ordered Mg0.75Cd0.25Ge2 (R-3m)
functional: PBEsol
speed of sound (shear waves, polycrystal): 2.113 km s⁻¹
Debye temperature from elastic constants: 255.1 K

ordered Ta0.5Nb0.5Mo (Pmmm)
functional: PBEsol
speed of sound (shear waves, polycrystal): 2.612 km s⁻¹
Debye temperature from elastic constants: 344.6 K